Calculated properties

According to r²SCAN, Mn2CoPt9 (space group P4/mmm, tetragonal) has an EFG asymmetry (Co) of 0.00. At the r²SCAN level, TaPt6Al (space group P4/mmm, tetragonal) shows an EFG asymmetry (Ta) of 0.00, an EFG Vzz (Al) of 0.16 ×10²¹ V/m² and an EFG asymmetry (Al) of 0.00. According to r²SCAN, Ba2CaIrO6 (space group Fm-3m, cubic) has an EFG asymmetry (O) of 0.00, an O NQCC (absolute value) of 4.06 MHz and a highest nuclear quadrupole resonance frequency of oxygen of 1.22 MHz. According to r2SCAN+rVV10, Tl2Hg3Se4 (space group C2/c) has an EFG asymmetry (Tl) of 0.98. According to r²SCAN, HfIrPd2 (space group P4/mmm, tetragonal) has an EFG asymmetry (Hf) of 0.00 and an EFG Vzz (Pd) of -5.47 ×10²¹ V/m². According to r²SCAN, W3RuIr2 (space group P4/mmm) has an EFG asymmetry (Ru) of 0.00. At the r2SCAN+U level, SrNi3Rh4O12 (space group Im-3, cubic) shows an EFG asymmetry (Rh) of 0.00, an EFG Vzz (O) of -10.2 ×10²¹ V/m², an EFG asymmetry (O) of 0.73, an O NQCC (absolute value) of 6.30 MHz and a highest nuclear quadrupole resonance frequency of oxygen of 1.74 MHz. According to r²SCAN, Ta2IrPd (space group P4/mmm, tetragonal) has an EFG asymmetry (Ta) of 0.00, an EFG Vzz (Pd) of -4.09 ×10²¹ V/m² and an EFG asymmetry (Pd) of 0.00. At the r2SCAN+U level, MgNiRhO4 (space group Imma, orthorhombic) shows an EFG asymmetry (Rh) of 0.39. According to r2SCAN+rVV10, Sb3Te2S (space group P-3m1, trigonal) has an EFG asymmetry (S) of 0.00. At the r²SCAN level, Ca2NiAl4Si2 (space group I4/mmm, tetragonal) shows an EFG asymmetry (Al) of 0.70, an Al NQCC (absolute value) of 10.2 MHz, a highest nuclear quadrupole resonance frequency of aluminum of 2.84 MHz, an EFG Vzz (Si) of -0.24 ×10²¹ V/m² and an EFG asymmetry (Si) of 0.00.